| compound | symmetry | method | remark | result | measured |
|---|---|---|---|---|---|
| orthorhombic Fe14IrGa | No. 65 | r2SCAN meta-GGA | - | hull distance 12 meV/atom; cohesive energy of the solid 4.77 eV/atom; DOS at EF 0.50 per eV per atom; bare Sommerfeld coefficient 18.9 mJ/(mol K²); crystallographic density Dx 8.94 g/cm3; formation energy with SOC -0.069 eV/atom | - |
| BaPt(BO3)2 | R-3 | r2SCAN meta-GGA | - | constant-volume heat capacity (Cv, 50 K) 30 J/(mol K); constant-volume heat capacity (Cv, 100 K) 68 J/(mol K); constant-volume heat capacity (Cv, 200 K) 123 J/(mol K); constant-volume heat capacity (Cv, 298 K) 158 J/(mol K); constant-volume heat capacity (Cv, 600 K) 212 J/(mol K); constant-volume heat capacity (Cv, 1000 K) 233 J/(mol K) | - |
| melt-quenched amorphous FeCoB (atomic ratio Fe:Co:B = 63:19:18) | - | r2SCAN meta-GGA | a learned potential made the glass | vibrational entropy S_vib at 300 K 3.05 k_B per atom; zero-point vibrational energy (ZPVE) 47.3 meV/atom | - |
| rhombohedral ZrNBr | No. 166 | r2SCAN+rVV10 | - | constant-volume heat capacity (Cv, 50 K) 13.8 J/(mol K); constant-volume heat capacity (Cv, 100 K) 33.0 J/(mol K); constant-volume heat capacity (Cv, 200 K) 51.9 J/(mol K); constant-volume heat capacity (Cv, 298 K) 61.2 J/(mol K); constant-volume heat capacity (Cv, 600 K) 70.5 J/(mol K); constant-volume heat capacity (Cv, 1000 K) 73.2 J/(mol K) | - |
| Sn3BiAs4 | Cmmm | r2SCAN+rVV10 | - | hull distance 29 meV/atom; cohesive energy of the solid 3.20 eV/atom; DOS at EF 0.36 per eV per atom; bare Sommerfeld coefficient 6.80 mJ/(mol K²); crystallographic density Dx 7.41 g/cm3; formation energy with SOC -0.033 eV/atom | - |
| tetragonal Y2Rh5InAl2 | No. 127 | r2SCAN meta-GGA | - | hull distance 75 meV/atom; cohesive energy of the solid 5.39 eV/atom; DOS at EF 0.42 per eV per atom; bare Sommerfeld coefficient 9.8 mJ/(mol K²); crystallographic density Dx 8.40 g/cm3 | - |
| Y4Ni3Cu | Pmm2 | r2SCAN meta-GGA | - | hull distance 3 meV/atom; cohesive energy of the solid 4.63 eV/atom; DOS at EF 0.71 per eV per atom; bare Sommerfeld coefficient 13.44 mJ/(mol K²); crystallographic density Dx 6.06 g/cm3 | - |
| chalcopyrite CuGaS2 | I-42d | r2SCAN meta-GGA | - | vibrational entropy at 50 K 12.0 J/(mol K); vibrational entropy at 100 K 37.2 J/(mol K); vibrational entropy at 200 K 83.2 J/(mol K); vibrational entropy at 298 K 116.8 J/(mol K); vibrational entropy at 600 K 182.8 J/(mol K); vibrational entropy at 1000 K 232.8 J/(mol K) | - |
| V3Si | I-42m | r2SCAN meta-GGA | - | hull distance 115 meV/atom; cohesive energy of the solid 5.06 eV/atom; DOS at EF 0.52 per eV per atom; bare Sommerfeld coefficient 4.96 mJ/(mol K²); crystallographic density Dx 5.69 g/cm3 | V3Si (A15, Pm-3n): Sommerfeld coefficient 55.2 mJ/(mol K²) (normal state extrapolated to 0 K, specific heat); V3Si (Pm-3n): density 5.7 g/cm³ (298 K) |
| tetragonal YTiRu2 | No. 123 | r2SCAN meta-GGA | - | hull distance 74 meV/atom; cohesive energy of the solid 5.86 eV/atom; DOS at EF 0.40 per eV per atom; bare Sommerfeld coefficient 3.80 mJ/(mol K²); crystallographic density Dx 8.35 g/cm3 | - |
| cubic LaPt4Zn | No. 216 | r2SCAN meta-GGA | - | hull distance 81 meV/atom; cohesive energy of the solid 5.52 eV/atom; DOS at EF 0.35 per eV per atom; bare Sommerfeld coefficient 4.86 mJ/(mol K²); crystallographic density Dx 14.82 g/cm3; formation energy with SOC -0.799 eV/atom | - |
| tetragonal MnCuAu | No. 107 | r2SCAN meta-GGA | - | hull distance 38 meV/atom; cohesive energy of the solid 3.71 eV/atom; DOS at EF 0.27 per eV per atom; bare Sommerfeld coefficient 1.89 mJ/(mol K²); crystallographic density Dx 11.91 g/cm3; formation energy with SOC -0.206 eV/atom | - |
| tetragonal Ti2CuPd5 | No. 139 | PBEsol+DMFT | - | electronic specific-heat coefficient γ 37.760 mJ/(mol K²) | - |
| monoclinic AgAu5Sb6 | No. 12 | r2SCAN meta-GGA | - | hull distance 80 meV/atom; cohesive energy of the solid 2.92 eV/atom; DOS at EF 0.47 per eV per atom; bare Sommerfeld coefficient 13.2 mJ/(mol K²); crystallographic density Dx 10.83 g/cm3; formation energy with SOC 0.014 eV/atom | - |
| Ca2Cu | C2/m | r2SCAN meta-GGA | - | hull distance 0.0 meV/atom; cohesive energy of the solid 2.77 eV/atom; DOS at EF 0.75 per eV per atom; bare Sommerfeld coefficient 5.31 mJ/(mol K²); crystallographic density Dx 2.61 g/cm3 | - |
| tetragonal Rh4Zn3P | No. 139 | PBEsol+DMFT | - | electronic specific-heat coefficient γ 4.336 mJ/(mol K²) | - |
| tetragonal Zr3VPd12 | No. 123 | r2SCAN meta-GGA | - | hull distance 3 meV/atom; cohesive energy of the solid 5.14 eV/atom; DOS at EF 0.16 per eV per atom; bare Sommerfeld coefficient 6.1 mJ/(mol K²); crystallographic density Dx 10.6 g/cm3 | - |
| monoclinic Ag2NiBr6 | No. 14 | r2SCAN+U+rVV10 | - | hull distance 46 meV/atom; DOS at EF 0.38 per eV per atom; bare Sommerfeld coefficient 8.10 mJ/(mol K²); crystallographic density Dx 5.34 g/cm3 | - |
| TeO2 | P21/c | a learned potential, harmonic, on a structure that the potential relaxed and DFT didn't | - | edge ratio ν_high/ν_low of the lowest-lying vibrational band gap predicted by an ML potential (1 for a gapless spectrum) 1.16; ZPE (MLIP) 66.3 meV/atom; MLIP vibrational entropy S_vib at 298 K 67.2 J/(mol K) | TeO2 (P41212): standard entropy 16.99 cal/(mol K) (298 K) |
| monoclinic La8CoAl2 | No. 12 | r2SCAN meta-GGA | - | hull distance 30 meV/atom; cohesive energy of the solid 4.12 eV/atom; DOS at EF 0.92 per eV per atom; bare Sommerfeld coefficient 24.0 mJ/(mol K²); crystallographic density Dx 6.17 g/cm3 | - |
| TaMnRu2 | Fm-3m | r2SCAN meta-GGA | - | hull distance 0.0 meV/atom; cohesive energy of the solid 6.34 eV/atom; DOS at EF 0.81 per eV per atom; bare Sommerfeld coefficient 7.60 mJ/(mol K²); crystallographic density Dx 12.32 g/cm3; formation energy with SOC -0.399 eV/atom | - |
| Rb5US6 | C2/m | r2SCAN+rVV10 | - | hull distance 70 meV/atom; cohesive energy of the solid 3.75 eV/atom; DOS at EF 0.76 per eV per atom; bare Sommerfeld coefficient 21.6 mJ/(mol K²); crystallographic density Dx 3.68 g/cm3; formation energy with SOC -1.383 eV/atom | - |
| monoclinic NbAu8Al2 | No. 12 | r2SCAN meta-GGA | - | hull distance 93 meV/atom; cohesive energy of the solid 3.86 eV/atom; DOS at EF 0.40 per eV per atom; bare Sommerfeld coefficient 10.4 mJ/(mol K²); crystallographic density Dx 15.18 g/cm3; formation energy with SOC -0.155 eV/atom | - |
| orthorhombic BiHfS3 | No. 62 | r2SCAN+rVV10 | - | hull distance 146 meV/atom; cohesive energy of the solid 4.78 eV/atom; DOS at EF 0.27 per eV per atom; bare Sommerfeld coefficient 3.20 mJ/(mol K²); crystallographic density Dx 5.80 g/cm3; formation energy with SOC -1.064 eV/atom | - |